Computed values

| Compound | Case | Functional | Remark | Em in the (0 0 1) plane [eV] |
|---|---|---|---|---|
| 4H-silicon carbide | B–vacancy pair moving on the Si sublattice, neutral, unpaired electrons: 1 | RPA+ on HSE06's orbitals | The program warned of lost_moment; this method missed its lab check | 7.21 |